Crystal  Symmetry  Case  Functional  Remark  γ_surf [J m⁻²]  measured
FeNi2Pt2  P4/m, tetragonal  (201) facet  r²SCAN  -  2.15  -
Cu2SnSeS2  Cmc21, orthorhombic  (310) facet  r²SCAN+rVV10  -  0.48  -
CuPt-ordered In2SbAs  R3m, rhombohedral  (11-26) facet  r²SCAN+rVV10  -  0.66  -
La4Cu2O  I4/mmm, tetragonal  (100) facet, 4.9 Å film  r²SCAN+rVV10  -  0.98  -
KLiZnO2  C2/m, monoclinic  (20-1) facet  r²SCAN+rVV10  -  0.58  -
TaRh3  R-3m, rhombohedral  (0001) facet, 11.0 Å film  HSE  doubtful: it includes the strain energy of another functional's geometry  2.60  -
TiFeCuSb  F-43m, cubic  (331) facet  r²SCAN  perhaps lowered by a distortion  0.94  -
α-Zr  P63/mmc  (10-11) surface, ending in Zr over Zr  r²SCAN  -  1.73  Zr (α (hcp), P63/mmc): mean surface energy 1.9 J/m²
BaAg4Sb2  P42/mnm, tetragonal  (100) facet, 4.2 Å film  HSE  doubtful: it includes the strain energy of another functional's geometry  0.62  -
MgInF5  C2/c, monoclinic  (110) facet  r²SCAN  perhaps lowered by a distortion  0.30  -
NiCuAl  P-3m1, trigonal  (11-20) facet, no spin  r²SCAN  -  1.76  -
CdSn3Te4  P4/mmm, tetragonal  (110) facet, 15.5 Å film  MACE-MPA-0 (machine-learned potential)  -  0.17  -
HfZr3N2  Amm2  (010) surface, 3.8 Å film  MACE-MPA-0 (machine-learned potential)  -  1.87  -
Sc4FeBi  C2/c, monoclinic  (001) facet, 5.2 Å film  r²SCAN  -  1.25  -
Cs2PbMgTe4  Fddd, orthorhombic  (001) facet  r²SCAN+rVV10  -  0.12  -
Cu3PO4  P-3m1  (10-12) surface, ending in 2 Cu (out of Cu2O2) over O, 2 O (out of Cu2O2) and Cu  r²SCAN  -  0.44  -
Ba2Fe2N3  Cmce  (010) surface, ending in half a plane of N over Ba  r²SCAN  -  0.85  -
Fe2CoGa  F-43m, cubic  (110) facet  r²SCAN  -  1.95  -
ScIrZn  Cmcm, orthorhombic  (001) facet  r²SCAN  -  1.59  -
CuAl8  I4/mmm, tetragonal  (100) facet, 8.4 Å film  EAM (force field)  -  1.07  -
Ba2VS4  P21/m  (10-1) surface, ending in Ba over S  r²SCAN+rVV10  -  0.41  -
Fe4Co5  I4/mmm, tetragonal  (110) facet, 11.9 Å film  r²SCAN+rVV10  -  2.80  -
Lu7Bi8RuO32  P1, triclinic  (10-1) facet  r²SCAN  -  0.72  -
MgZn2BeO4  I-42m, tetragonal  (102) facet, O-terminated, with MgZn2BeO2 beneath  r²SCAN  -  1.27  -
KAgInCl6  C2  (100) surface, 13.8 Å film  PET-OMAD-S (machine-learned potential)  -  0.11  -
YRhO3  Pnma, orthorhombic  (100) facet  r²SCAN  -  1.83  -
ScCuGe  P-62m, hexagonal  (10-10) facet, 22.3 Å film  GGA-PBEsol  -  1.88  -
YCrS3  Pnma  (121) surface  r²SCAN+rVV10  -  0.99  -
Fe2CoB2  P4/mbm, tetragonal  (301) facet  r²SCAN  -  2.83  -
Y2InN  Cmcm, orthorhombic  (001) facet, 9.6 Å film  TM  doubtful: it includes the strain energy of another functional's geometry  1.17  -
Hf2GeC MAX phase  -  (20-21) facet  r²SCAN  -  1.98  -
YFe2Ge2  I4/mmm, tetragonal  (105) facet  r²SCAN  -  1.44  -